DFT results

r2SCAN with spin–orbit coupling gives CB electrons in Ba2PtO3 (Immm, #71) (remark: The undoped crystal's own electrons and holes change the coefficient by 10 μV/K or more up to 10¹⁹ per cm³ at 600 K and up to 10²⁰ at 900 K, and the second set's often at heavier doping and lower temperature too. Those values hang on the gap, and on giving electrons and holes the same relaxation time. r2SCAN usually makes a gap too narrow. HSE06 gives these bands a gap of 1.71 eV) a Seebeck coefficient at 300 K (doping 1e+18 per cm³) of -582 μV/K, a Seebeck coefficient at 300 K (doping 1e+19 per cm³) of -386 μV/K, a Seebeck coefficient at 300 K (doping 1e+20 per cm³) of -198 μV/K and a Seebeck coefficient at 300 K (doping 1e+21 per cm³) of -50 μV/K.

HSE06 with spin–orbit coupling predicts that p-type transport in pabstite (BaSnSi3O9) has a Seebeck coefficient at 300 K (doping 1e+18 per cm³) of 701 μV/K, a Seebeck coefficient at 300 K (doping 1e+19 per cm³) of 502 μV/K, a Seebeck coefficient at 300 K (doping 1e+20 per cm³) of 304 μV/K and a Seebeck coefficient at 300 K (doping 1e+21 per cm³) of 112 μV/K.

HSE06 with spin–orbit coupling gives CB electrons in Th3N4 (R-3m, #166) a Seebeck coefficient at 300 K (doping 1e+18 per cm³) of -618 μV/K, a Seebeck coefficient at 300 K (doping 1e+19 per cm³) of -420 μV/K, a Seebeck coefficient at 300 K (doping 1e+20 per cm³) of -227 μV/K and a Seebeck coefficient at 300 K (doping 1e+21 per cm³) of -72 μV/K.

hybrid DFT (HSE06) gives p-type transport in fergusonite HoNbO4 a Seebeck coefficient at 300 K (doping 1e+18 per cm³) of 614 μV/K, a Seebeck coefficient at 300 K (doping 1e+19 per cm³) of 416 μV/K, a Seebeck coefficient at 300 K (doping 1e+20 per cm³) of 227 μV/K and a Seebeck coefficient at 300 K (doping 1e+21 per cm³) of 96 μV/K.